Task: estimate the r2SCAN result for PbRb2BrI3 (Immm, #71).
Answer: cell volume V (Z = 2) 690.0 Å³

Q: What does r2SCAN give for SrBaB4C4 (I422, #97)?
A: The conventional cell volume (20 atoms) is 253.4 Å³.

Q: What does r2SCAN give for InGe (F-43m, #216)?
A: The unit-cell volume (Z = 4) is 231.8 Å³.

Task: estimate the HSEsol+SOC result for WTa3 (Pm-3n, #223).
Answer: volume of the unit cell (8 atoms) 139.5 Å³

Task: estimate the r2SCAN result for Co2SrN2 (Ibam, #72).
Answer: unit cell volume (Z = 4) 300.0 Å³

Task: estimate the EAM (force field) result for MoCu (P21/m).
Answer: unit cell volume 58.60 Å³ and number of atoms in the cell 4

Task: estimate the r2SCAN result for SrK2P2O7 (P21/c, #14).
Answer: conventional cell volume (48 atoms) 740.2 Å³ and volume per atom 15.42 Å³

Q: What does LDA give for SnNa2K2O4 (C2/m, #12)?
A: The volume of the conventional unit cell (18 atoms) is 275.5 Å³.

Q: What does PBEsol give for Ni3Co3Fe2 (P4mm, #99)?
A: The cell volume V (Z = 1) is 84.71 Å³.

Task: estimate the HSE06 result for WTa2ZrC4 (C2/m, #12).
Answer: conventional cell volume 178.8 Å³ and number of formula units Z 2

Q: What does r2SCAN give for Ti3MoW2Si3 (I4mm, #107)?
A: The unit-cell volume (Z = 2) is 269.3 Å³.

Q: What does PBE give for Zr3Si2 (P4/mbm, #127)?
A: The cell volume (10 atoms) is 188.3 Å³.